compound  space group  theory  scattering efficiency of the most intense Raman band [×10⁻⁹ per cm per sr]  total Raman scattering efficiency [×10⁻⁹ per cm per sr]
B2 MgSc  No. 221  r²SCAN  0  0